* SrTiPt2Al [I-4m2]: HSE06 hybrid DFT conventional cell volume (10 atoms) 201.9 Å³
* Mg₄PtPd₂Ag [R3̄m, rhombohedral]: WC volume of the unit cell (hexagonal axes) 386.6 Å³, number of formula units Z 3
* CeNi₂Ge₂ [I4/mmm, tetragonal]: r2SCAN meta-GGA volume of the unit cell (Z = 2) 166.6 Å³
* ScMnC₂ [P4/nmm, tetragonal]: r2SCAN meta-GGA (remark: doubtful) cell volume V 85.20 Å³, number of atoms in the cell 8
* BaCo₂GeO₆ [P1̄, triclinic]: r2SCAN+U unit cell volume (20 atoms) 260.6 Å³
* Al₆P₂As₃Sb [P3m1, trigonal]: GFN1-xTB (tight binding) unit cell volume (12 atoms) 264.5 Å³
* cubic RbCdF3 [Pm-3m]: r2SCAN meta-GGA conventional cell volume 86.08 Å³, number of atoms in the cell 5
* MgMn₅FeO₁₂ [P1, triclinic]: r2SCAN+U+rVV10 volume of the unit cell (Z = 1) 203.1 Å³, volume per atom 10.69 Å³
* NaSnS₂ [P4/mmm, tetragonal]: SevenNet-l3i5 (machine-learned potential) unit cell volume 86.58 Å³, number of formula units Z 1
* CaBi₂O₄Br [P4/mmm, tetragonal]: r2SCAN meta-GGA unit-cell volume (8 atoms) 140.9 Å³
* HoNiAl₄ [Cmcm, orthorhombic]: r2SCAN meta-GGA unit cell volume (Z = 4) 404.6 Å³, volume per atom 16.86 Å³
* Ta₄AlSi [I422, tetragonal]: DFT-LDA volume of the unit cell 191.4 Å³, number of atoms in the cell 12
* CaY₃Zr₂N₆ [C2/m, monoclinic]: r2SCAN meta-GGA volume of the unit cell 326.8 Å³, number of atoms in the cell 24
* tetrataenite (NiFe): r2SCAN meta-GGA unit cell volume (2 atoms) 22.29 Å³
* potassium vanadium trioxide (KVO₃) [Ima2, orthorhombic]: r2SCAN+rVV10 unit cell volume (20 atoms) 314.6 Å³
* thallium gallium selenide (TlGaSe₂) [I4/mcm, tetragonal]: BLYP conventional cell volume 491.8 Å³, number of formula units Z 4
* ordered Ge₀.₂Si₀.₈C [P6₃mc, hexagonal]: r2SCAN+rVV10 volume of the conventional unit cell 212.2 Å³, number of atoms in the cell 20
* β-AlCo: GGA-PBE volume of the unit cell (Z = 1) 23.19 Å³, volume per atom 11.59 Å³
* C15 ScAl2 [Fd-3m]: GGA-PBE conventional cell volume (24 atoms) 436.7 Å³, volume per atom 18.20 Å³
* YRh2B [P6222]: r2SCAN meta-GGA volume of the unit cell (12 atoms) 184.9 Å³, volume per atom 15.41 Å³
* La₃Se₄Br [C2/m, monoclinic]: GGA-PBEsol unit-cell volume (32 atoms) 978.0 Å³
* MgZn₂SeTe₂ [P3m1, trigonal]: DFT-LDA unit cell volume (Z = 1) 158.7 Å³, volume per atom 26.45 Å³
* Bi₄Te₄SeS [P2/m, monoclinic]: r2SCAN+D3(BJ) cell volume 324.1 Å³, number of formula units Z 1
* Y₈IrZn₂ [C2/m, monoclinic]: GGA-PBEsol cell volume 561.0 Å³, number of formula units Z 2